r²SCAN run on La₂Ca₂Li₁₂Te₃ [R3̄m] finished: unit cell volume (hexagonal axes) = 1455 Å³, number of atoms in the cell = 57
PBEsol run on Ta₄CN [P2₁/m] finished: volume of the conventional unit cell (Z = 2) = 160.9 Å³
r2SCAN+rVV10 run on stannite-type CdCu₂SiTe₄ finished: volume of the conventional unit cell (16 atoms) = 441.0 Å³
MACE-MPA-0 (machine-learned potential) run on ordered Hf₀.₅Ti₀.₅VO₄ [Pm] finished: volume of the unit cell (12 atoms) = 215.4 Å³
PBEsol run on TaAl5 [Amm2] finished: conventional cell volume = 193.3 Å³, number of formula units Z = 2
PET-OMAD-S (machine-learned potential) run on HfB₁₂ [Fm3̄m] finished: volume of the unit cell (Z = 4) = 397.3 Å³
PET-OMat-S (machine-learned potential) run on Rh₂UGe₂ [P4/nmm] (remark: not the ground state) finished: unit cell volume (Z = 2) = 178.0 Å³, volume per atom = 17.80 Å³
LDA run on YSc₂N₃ [Immm] finished: conventional cell volume = 143.2 Å³, number of atoms in the cell = 12
SOGGA11 run on BiScSe [I4/mmm] finished: volume of the conventional unit cell = 297.1 Å³, number of atoms in the cell = 12
SCAN run on RhPtSi [F4̄3m] finished: unit cell volume (12 atoms) = 173.1 Å³, volume per atom = 14.42 Å³
HSE06 run on Zn₂Ag₂Y [I4/mmm] finished: volume of the unit cell (10 atoms) = 197.5 Å³
vdW-DF-C09 run on SrCO3 [Imm2] finished: cell volume (10 atoms) = 133.1 Å³
EAM (force field) run on Cu₄Al₃ [I4/mmm] finished: unit-cell volume (Z = 2) = 190.3 Å³
r2SCAN+U+rVV10 run on Cu2CoO4 [Fd-3m] finished: unit cell volume = 557.8 Å³, number of formula units Z = 8, volume per atom = 9.960 Å³
r²SCAN run on Fe₄P₂O₁₁ [P1̄] (remark: not the ground state) finished: unit-cell volume (Z = 1) = 181.2 Å³
PET-MAD-S 1.6 (machine-learned potential) run on LuAgTe₂ [P3̄m1] finished: cell volume = 111.6 Å³, number of formula units Z = 1
GFN1-xTB (tight binding) run on NiCoSi₄ [C2/m] finished: unit-cell volume (12 atoms) = 170.0 Å³
r²SCAN run on Ga₂ZnCu₂S₅ [Cm] finished: volume of the conventional unit cell = 375.9 Å³, number of atoms in the cell = 20
r²SCAN run on Hf(CN2)2 [Pbcn] finished: unit-cell volume = 452.2 Å³, number of atoms in the cell = 28, volume per atom = 16.15 Å³
PET-OMAD-S+D3(BJ) (machine-learned potential) run on Zn₂NCl [P3m1] finished: cell volume (Z = 1) = 62.78 Å³
Vashishta (force field) run on beta-tridymite SiO₂ finished: cell volume V (12 atoms) = 205.7 Å³
PBE run on Sr2Nb2O7 [Cmc21] finished: unit-cell volume (Z = 4) = 627.4 Å³, volume per atom = 14.26 Å³
MACE-MPA-0 (machine-learned potential) run on Al₈EuBa [Cmmm] finished: volume of the conventional unit cell = 446.4 Å³, number of atoms in the cell = 20, volume per atom = 22.32 Å³
PBE run on PbSrF₄ [R3̄m] finished: unit cell volume (hexagonal axes) = 312.4 Å³, number of formula units Z = 3, volume per atom = 17.36 Å³
r²SCAN run on W2Re [Cmmm] finished: conventional cell volume = 186.3 Å³, number of formula units Z = 4, volume per atom = 15.52 Å³
MACE-MPA-0 (machine-learned potential) run on SnNiAu [P6̄2m] finished: unit cell volume = 155.0 Å³, number of atoms in the cell = 9, volume per atom = 17.22 Å³
r²SCAN run on MnCrK₂P₂ [Pccm] finished: unit cell volume (Z = 2) = 271.9 Å³
HSE06 run on Zn₆Cu₁₂Ge₅PoSe₂₄ [C2] finished: unit cell volume (96 atoms) = 2166 Å³
r²SCAN run on RhCs₂Cl₄IBr [I4mm] finished: volume of the unit cell (18 atoms) = 574.5 Å³
r²SCAN run on LiSrCl3 [R3c] finished: cell volume (hexagonal axes) = 742.2 Å³, number of atoms in the cell = 30, volume per atom = 24.74 Å³
r²SCAN run on AlIn₅N₆ [P31m] finished: unit cell volume = 175.4 Å³, number of atoms in the cell = 12, volume per atom = 14.61 Å³
PBEsol run on InAsSTe₂ [Imm2] finished: unit cell volume (Z = 4) = 521.0 Å³